Calculated properties

Formula, Space group, Case, Functional, Remark, Result
ScRhIn2, Cmcm, -, r2SCAN, -, resistivity times mean free path along worst axis 17.3 ×10⁻¹⁶ Ω m²
RuY3O7, C222_1, -, r2SCAN, -, bulk over shear modulus 1.76; longitudinal sound speed 6.79 km/s; transverse sound speed 3.86 km/s; mean sound speed 4.29 km/s; Debye temperature 544 K; minimum lattice thermal conductivity 1.5 W/(m K)
SnAlCuSe4, I-4, T/K = 300, r2SCAN+rVV10, -, cubic forces at classical thermal displacements percent of harmonic 19; four phonon percent of heat carrying phonons scattering 10; tunnelling percent of conductivity 1
OsSbSe, P21/c, holes, HSE06 + SOC, -, Seebeck coefficient at 900 K (doping 1e+18 per cm³) 773 μV/K; Seebeck coefficient at 900 K (doping 1e+19 per cm³) 576 μV/K; Seebeck coefficient at 900 K (doping 1e+20 per cm³) 378 μV/K; Seebeck coefficient at 900 K (doping 1e+21 per cm³) 184 μV/K
chalcopyrite SnZnN2, -, O substitutional on N, HSE06, -, transition level above valence band (+1/0) 1.17 eV; transition level below conduction band (+1/0) 0.00 eV
Cu3GeTe2, P6_3/mmc, -, HSE06, -, density of states within about 0.4 eV of the Fermi level 0.246 states/eV per atom
CuPrSrSe3, Pnma, -, r2SCAN+rVV10, -, "electrons per atom (filled shells, Pr 5d) 2.0; electrons per atom (filled shells, Cu 3d) 9.8; band centre from the valence band top (filled shells, Cu 3d) -1.76 eV; electrons per atom (filled shells, Se 4p) 4.9; band centre from the valence band top (filled shells, Se 4p) -2.57 eV"
Zr4Rh4Sb3As, P-43m, -, r2SCAN, -, hole mass (harmonic mean over directions) 0.381 m_e
ZrSeTe, C2/m, -, rVV10, without LO-TO splitting, highest zone-center phonon 222 cm-1
ScGeNO2, I212121, -, PBEsol, -, electron effective mass 0.52 m_e
Pnma NaMgF3(010)/I4/mcm Ba3SiO5(110) stack, -, -, r2SCAN+rVV10 with HSE06 band edges, -, valence offset (film less substrate) -4.49 eV; conduction offset (film less substrate) 0.175 eV
1L-MoxW1−xS2 (x = 0.25)/1L-MoSi2N4, -, -, r2SCAN+rVV10, -, binding energy 20.32 meV/Å²; spacing 3.326 Å; interface dipole 0.114 eV
Se2F, P1, -, r2SCAN+rVV10, -, formation energy -0.6 eV/atom
Ca2ZnO3, Immm, -, r2SCAN, -, volume 12 Å³/atom
Ni14NbSi, P4/mmm, -, r2SCAN, -, mean Bader charge (Nb) 1.23 e; mean Bader charge (Ni) -0.12 e; mean Bader charge (Si) 0.39 e
ZrAl2Na2S6, C2/m, -, r2SCAN + SOC, -, valence spin splitting 0.00 meV; valence spin splitting coefficient α 0.00 eV Å; conduction spin splitting 0.00 meV; conduction spin splitting coefficient α 0.00 eV Å
NbLuO4, P2/c, T/K = 600, r2SCAN, -, frequency below which heat is carried in 100 nm grains (50%) 85 cm-1; frequency below which heat is carried in 100 nm grains (90%) 461 cm-1
Co4LaGe4, I4/m, -, r2SCAN + SOC, -, "orbital moments (spins along c, Co) 0.038 μB; orbital moments (spins along a, Co) 0.035 μB"
BaGeSiS4, P2_1/m, T/K = 300, r2SCAN+rVV10, -, lattice thermal conductivity 2.0 W/(m K); isotopically pure lattice thermal conductivity 2.0 W/(m K); lattice thermal conductivity in 100 nm grains 1.4 W/(m K); lattice thermal diffusivity 1.4 mm²/s; isochoric heat capacity 1.44 MJ/(m³ K); heat capacity weighted anharmonic linewidth percent of frequency 2.9
GaAu6Sr2, Fm-3m, -, r2SCAN, -, interband ε2 (3 eV) 4.2; interband ε2 (5 eV) 4.2
CoNi6Si7, P4/mmm, (100) in-plane biaxial strain of -0.5%, r2SCAN, -, "density of states within about 0.4 eV of the Fermi level 0.332 states/eV per atom; energy relative to the unstrained cell 0.210 meV/atom; mean in-plane stress, positive in tension -0.538 GPa"
Zn2Au2Cu3, C2/m, -, r2SCAN, -, nearest neighbours (Cu–Zn) 2.47 Å; nearest neighbours (Cu–Au) 2.71 Å
Ti4VP6O24, R-3, -, HSE06, -, calculated band gap 2.2 eV
V9Te8, P1, -, r2SCAN shifted to the HSE06 gap, -, refractive index at 589 nm (nearly perpendicular to the ac plane) 3.95; refractive index at 589 nm (nearly perpendicular to the bc plane) 3.97; refractive index at 589 nm (at 7° from c) 4.32